First-principles data

| crystal | symmetry | case | method | remark | result |
|---|---|---|---|---|---|
| La4RhSn | C2/c, No. 15 | - | r2SCAN | - | imaginary part of the interband dielectric function at 0.5 eV 58; imaginary part of the interband dielectric function at 0.75 eV 47; imaginary part of the interband dielectric function at 1 eV 37; imaginary part of the interband dielectric function at 1.25 eV 27; imaginary part of the interband dielectric function at 1.5 eV 23; imaginary part of the interband dielectric function at 2 eV 21 |
| ZrS(001) [P4/nmm] on a GaN(10-10) [P6_3mc] substrate | - | - | r2SCAN+rVV10 | - | shortest interfacial contact distance 2.07 Å; interfacial dipole -0.733 eV |
| crystalline Nb3VN4 gate on HfO2 | - | - | r2SCAN with HSE06 band edges | a learned potential made the glass; doubtful | p-type barrier height 4.334 eV |
| AlAm3O6 | Cmc2_1, No. 36 | - | r2SCAN | - | electron mass parallel to the c-axis 14 m_e; effective electron mass in the a direction 17 m_e |
| Y2PoS2 | P-3m1 | - | r2SCAN+rVV10 | - | absolute value of eQV_zz/h at the sulfur nucleus 2.00 MHz; highest ν_NQR(S) 0.998 MHz |
| LaCoN3 | C2/m | - | r2SCAN | - | calculated largest Eg near the Fermi energy 0.686 eV; calculated electronic gap between occupied and empty levels 0.686 eV |
| ordered ZnTe0.5Se0.5 | P-4m2, No. 115 | vacant zinc site, growth conditions giving the lowest defect formation energy | r2SCAN+rVV10 with HSE06 band edges | - | E_form (EF at midgap) 0.94 eV |
| Sr2Pt3NiAl4 | C222, No. 21 | strontium-site lanthanum, on 1 of 6 sublattice sites | r2SCAN | - | DOS near EF (about ±0.4 eV) 0.534 states/eV per atom |
| langbeinite-type Ba2Zr2Si3O12 | - | - | r2SCAN | - | bulk modulus −V(∂P/∂V) 73.6 GPa |
| CrFeAl | I4mm, No. 107 | - | r2SCAN | - | 3d-projected local density of states at the Fermi level per eV per chromium atom 0.90; 3d-projected local density of states at the Fermi level per eV per iron atom 0.76; 3p-projected local density of states at the Fermi level per eV per aluminum atom 0.15 |
| BaAu9Sb2 | R-3m, No. 166 | - | r2SCAN | - | imaginary part of the interband dielectric function at 3 eV 9.8; imaginary part of the interband dielectric function at 5 eV 5.1 |
| Zr2NbRh5 | Pbam | - | r2SCAN | - | Re(ε) at 633 nm 7.3; imaginary permittivity ε″ at 633 nm 25 |
| Yb3O4Br | Cmcm, No. 63 | - | r2SCAN shifted to the HSE06 gap | - | index of refraction along a at a wavelength of 589 nm 1.89; refractive index along the b axis at 589 nm 1.86; real part of the refractive index for E ∥ c at 589 nm 1.91 |
| BiPS4 | Ibca | interstitial S | r2SCAN+rVV10 with HSE06 band edges | - | zero-phonon transition energy for electron capture by the q = +1 defect 1.40 eV; lattice reorganization energy λ (e⁻ capture, initial q = +1) 0.42 eV; average phonon energy for electron capture in charge state +1 34 meV; Huang–Rhys factor S (lower bound, electron capture, q = +1) 12.5; classical CC-diagram barrier to nonradiative electron trapping by a defect of charge +1 0.56 eV; emission peak energy for radiative electron capture in charge state +1 0.98 eV |
| Er2RhSi3 | P6_3/mmc, No. 194 | neutral vacant silicon site, Si-rich growth conditions | r2SCAN | - | E_f 2.62 eV |
| Na14Mg2S9 | P-3, No. 147 | - | r2SCAN | - | effective mass of electrons 0.33 m_e |
| AcMgPuO6 | P312, No. 149 | - | r2SCAN | - | conduction-band effective mass parallel to the ab plane 17 m_e; electron mass parallel to the c-axis 7.4 m_e |
| Pt4Pd6LiCu | I4/mmm, No. 139 | - | r2SCAN | - | cell volume per atom 14.4 Å3/atom |
| K6AgAuO2 | P-6m2, No. 187 | - | r2SCAN50 | - | calculated direct gap Eg,dir 4.290 eV |
| Pt4B | I4_1/amd, No. 141 | - | r2SCAN | - | average interband ε₂ between 800 and 2500 nm 42 |
| MgCoCm2O6 | P21/c | - | r2SCAN+U | - | enthalpy of formation -2.74 eV per atom |
| rhombohedral Se | R-3, No. 148 | - | PET-MAD-S 1.6+D3(BJ) (machine-learned potential) | doubtful: it relaxed to a cell whose proportions differ from the given one's by over 8% | frequency of the lowest Γ-point optical mode (negative values denote imaginary frequencies) 61.82 cm^-1 |
| AgNi2Se3 | P-3m1, No. 164 | - | r2SCAN | - | cell volume per atom 18.4 Å3/atom |
| ThRhP | F-43m, No. 216 | - | r2SCAN | - | cell volume per atom 21.9 Å3/atom |